Q: What does r²SCAN give for Mn2ZrWO8 (Cmmm) (remark: not the ground state)?
A: The net moment per formula unit is 8.00 μB.

Task: estimate the r²SCAN result for Na2NbF6 (sodium niobium fluoride) (P4_2/mnm).
Answer: net moment per formula unit 1.00 μB

Q: What does r²SCAN give for Fe5GaGe2 (P2/c) (remark: the magnetic order is undecided)?
A: The net moment per formula unit is 0.00 μB.

Task: estimate the HSE result for intermetallic Mn2SnAl (P4/mmm) (remark: another spin order may be lower).
Answer: net moment per formula unit 6.87 μB